Calculated properties

gallium nitride (10-10) [P63mc] grown on tantalum borate (100) [I41/amd], lattice match 2 by r²SCAN+rVV10 => work of separation 0.965 J m-2, shortest nearest-neighbor distance across the interface 1.92 angstrom, interface dipole -0.362 eV
AgBC4N4 (silver tetracyanoborate) (space group P-43m, no. 215) by GGA-PBEsol => isotropic aggregate VP 4.894 km/s